DFT results

Formula, Space group, Case, Functional, Remark, Result
Mn₂Pr₄As₅, P3̄m1, -, r2SCAN meta-GGA, -, single-crystal elastic constant C11 133 GPa; single-crystal elastic constant C12 38.0 GPa; single-crystal elastic constant C13 47.0 GPa; single-crystal elastic constant C33 126 GPa; single-crystal elastic constant C44 57.9 GPa; single-crystal elastic constant C14 -16.4 GPa
CoScGe, P4/nmm, -, r2SCAN meta-GGA, -, "CIELAB lightness L* 73; redness (a*) 0.00; CIELAB b* (+ yellow, − blue) 1; chroma C* 1"
Mn5V(PO4)6, P1, -, r2SCAN+U, -, O 2p PDOS per atom integrated over occupied states 5.0; occupied O 2p band centre relative to the VBM -3.74 eV
GdYGaAlO6, P-1, -, HSE06 hybrid DFT, -, calculated min. direct gap 6.85 eV; ρ_calc 6.83 g/cm3; ΔE vs. competing phases 31 meV atom⁻¹
PbN₂I₂, C2/m, -, HSE06 hybrid DFT, -, calculated band gap 3.31 eV
Bi₂S₆O₂₁, P1̄, "vacant O site, 2i site at (0.23, 0.7, 0.03)", HSE06 hybrid DFT, further charges may be stable, zero-phonon line for hole capture in charge state -1 4.02 eV; Franck–Condon relaxation energy on hole trapping by the -1 charge state 2.03 eV; mean phonon energy of the q → q + 1 hole-capture transition with q = -1 74 meV; classical energy barrier for hole capture by multiphonon emission at charge -1 0.49 eV; peak photon energy emitted if hole capture by the -1 charge state is radiative 1.99 eV; full width at half maximum of the emission band at 300 K for hole capture at charge -1 0.96 eV
Ag2CuPTe4, I-4, holes, r2SCAN + spin-orbit coupling, "The undoped crystal's own electrons and holes change the coefficient by 10 μV/K or more up to 10¹⁹ per cm³ at 300 K, up to 10²⁰ at 600 K and up to 10²⁰ at 900 K, and the second set's often at heavier doping and lower temperature too. Those values hang on the overlap, and on giving electrons and holes the same relaxation time. r2SCAN can close a real gap. HSE06 gives these bands a gap of 0.37 eV", peak thermoelectric power factor per relaxation time at 600 K for a thermopower magnitude of 100 μV/K or more 18 ×10¹⁰ W/(m K² s)
HfBaRb₂O₄, P2/c, -, r2SCAN+rVV10, -, net spin moment 0.00 μB/atom
Cd2P2O7, P-1, "(001) surface, ending in 2 O over CdO, from the bulk band edges", r2SCAN meta-GGA, -, surface ionization energy 8.09 eV
"film of tetragonal CuGaS₂ (101) on tetragonal ZnGeP₂ (101), lattice match 2", -, -, r2SCAN+rVV10, -, work of separation 1.22 J/m²; shortest interatomic distance across the interface 2.18 Å
Al₂ZnSeS₃, P1, temp. 300 K, r2SCAN meta-GGA, -, cubic anharmonic force as a percentage of the harmonic force at classical thermal displacements 17; 100 × τ_4ph⁻¹/τ_total⁻¹ for heat-carrying modes 6; Wigner coherence term as a percentage of total κ_L 0.00
film of hexagonal AuSn (101̄1) on monoclinic CuNbO₃ (110), -, -, r2SCAN+rVV10, -, shortest interatomic distance across the interface 2.24 Å
Hf₃CeN₄, R3̄m, -, r2SCAN meta-GGA, -, unscreened Drude plasma energy 4.94 eV; smallest eigenvalue of the unscreened plasma frequency tensor 4.71 eV; lowest plasmon energy 2.98 eV; above-plasmon transparency window width 0.00 eV; quasi-static Q_LSPR (−ε_1/ε_2) at 633 nm 1.3; solar absorptance of an opaque sample 31 %
CdCu₂GeTe₂S₂, C2, -, r2SCAN shifted to the HSE06 gap, -, long-wavelength refractive index 3.11; electronic part of the relative permittivity (ε_el) 9.64; refractive index at 589 nm 3.68; optical birefringence (λ → ∞) 0.212; Δn at 589 nm 0.624; direct absorption edge (α = 1 μm⁻¹) 1.13 eV
Ga₂Sm, P6/mmm, -, r2SCAN meta-GGA, -, maximum ρλ over the transport axes 18.6 ×10⁻¹⁶ Ω m²
RbNbS3, Cmc21, "(010) surface, 12.2 Å film", r2SCAN meta-GGA, -, surface ionization energy 4.72 eV
Nb3S5, P1, -, r2SCAN + spin-orbit coupling, "The undoped crystal's own electrons and holes change the coefficient by 10 μV/K or more up to 10²⁰ per cm³ at 300 K, up to 10²⁰ at 600 K and up to 10²⁰ at 900 K, and the second set's often at heavier doping and lower temperature too. Those values hang on the overlap, and on giving electrons and holes the same relaxation time. r2SCAN can close a real gap. HSE06 gives these bands no gap", undoped σ/τ along the least conducting axis at 300 K 2.2 ×10¹⁸ per Ω m s; undoped σ/τ along the least conducting axis at 600 K 4.3 ×10¹⁸ per Ω m s; undoped σ/τ along the least conducting axis at 900 K 6.5 ×10¹⁸ per Ω m s
Ruddlesden-Popper ZrSr₂O₄, I4/mmm, free holes, HSE06 + spin-orbit coupling, -, Seebeck coefficient S at T = 300 K and doping concentration 1e+18 cm⁻³ 631 μV/K; Seebeck coefficient S at T = 300 K and doping concentration 1e+19 cm⁻³ 433 μV/K; Seebeck coefficient S at T = 300 K and doping concentration 1e+20 cm⁻³ 240 μV/K; Seebeck coefficient S at T = 300 K and doping concentration 1e+21 cm⁻³ 79 μV/K
PaCd₂Na₃S₆, C2/m, -, r2SCAN meta-GGA, -, energy separation between the two highest valence bands 0.02 eV
Al₂Mn, I4/mmm, "double counting: fixed, bands: r2scan, kelvin: 600", "r2SCAN+DMFT at 600 K with a fixed double counting, paramagnetic", -, DMFT spectral gap in the paramagnetic state 0.0 eV; largest long-lived local moment along one axis in paramagnetic DMFT 1.22 Bohr magnetons; largest single-axis instantaneous local moment from dynamical mean-field theory 2.18 Bohr magnetons
PtCo₄Zr, F4̄3m, -, r2SCAN meta-GGA, -, spectral reflectance R(λ) at 450 nm 55 %; spectral reflectance R(λ) at 550 nm 52 %; spectral reflectance R(λ) at 633 nm 56 %; spectral reflectance R(λ) at 650 nm 58 %
Sn₃AgCa₂, Cm, -, r2SCAN meta-GGA, -, "CIELAB lightness L* 80; redness (a*) 0.00; CIELAB b* (+ yellow, − blue) -1; chroma C* 1"
C₄H₆NiO₆, P2₁/c, -, r2SCAN+U+rVV10, -, Néel temperature 18 K; T_ord (mean field) 39 K; Weiss temperature -40 K
HgLi₂GeS₃Se, P1, "P1 ordered phase, 67% dissimilar pairs", DFT (PBEsol), -, atomic volume 22.2 Å³/atom